At the r²SCAN level, α-NaCuPO4 shows an elastic tensor component C44 of 36.1 GPa, an elastic tensor component C55 of 41.1 GPa and an elastic tensor component C66 of 40.3 GPa.
According to r²SCAN, ZrRhGe (space group P-62m, hexagonal) has a number of 4p electrons per germanium atom in filled states of 3.0 and a Ge 4p-band center vs. EF (occupied states) of -3.62 eV.
According to r2SCAN+rVV10, Pnma TiB(101) on P42/n Ag4SiO4(101) (remark: this method failed a lab check: work of separation) has a work of separation of 4.69 J/m2.
According to PBEsol, Mg4CdSSe4 (space group Imm2, orthorhombic) has a polycrystalline transverse sound velocity of 2.083 km s⁻¹ and a Debye temperature ΘD from the average sound velocity of 236.3 K.